Calculated properties

Within r2SCAN + SOC, tetragonal Ti4Nb3Sn (P4/mmm) is found to have a magnetic anisotropy constant of -0.26 MJ/m³ and a magnetic anisotropy energy of -0.057 meV per magnetic atom.
Within r2SCAN + SOC, rhombohedral LuHCl (R-3m) (remark: The undoped crystal's own electrons and holes change the coefficient by 10 μV/K or more up to 10²⁰ per cm³ at 300 K, up to 10²⁰ at 600 K and up to 10²⁰ at 900 K, and the second set's often at heavier doping and lower temperature too. Those values, of which some even have their sign reversed, hang on the overlap, and on giving electrons and holes the same relaxation time. r2SCAN can close a real gap. HSE06 gives these bands no gap) is found to have a undoped conductivity over relaxation time (a, 300 K) of 76 ×10¹⁸ per Ω m s, a undoped conductivity over relaxation time (a, 600 K) of 78 ×10¹⁸ per Ω m s, a undoped conductivity over relaxation time (a, 900 K) of 80 ×10¹⁸ per Ω m s, a undoped conductivity over relaxation time (c, 300 K) of 2.9 ×10¹⁸ per Ω m s, a undoped conductivity over relaxation time (c, 600 K) of 2.2 ×10¹⁸ per Ω m s and a undoped conductivity over relaxation time (c, 900 K) of 1.8 ×10¹⁸ per Ω m s.
Within r2SCAN, orthorhombic Nb3SiN (Cmcm) is found to have a unscreened plasma energy of free electrons of 3.48 eV, a least unscreened plasma energy over polarisations of 2.38 eV, a lowest plasmon of 20.46 eV, a sunlight absorbed by an opaque piece of 39 %, a daylight through a 10 nm film of 18 % and a width of hyperbolic range of 0.00 eV.
Within HSE06, a vacant Sc site in monoclinic ordered Sc0.25Al0.75N (Cm) (remark: further charges may be stable) is found to have a transition level above valence band (-1/-2) of 2.52 eV, a transition level below conduction band (-1/-2) of 2.50 eV, a transition level above valence band (-2/-3) of 3.05 eV and a transition level below conduction band (-2/-3) of 1.98 eV.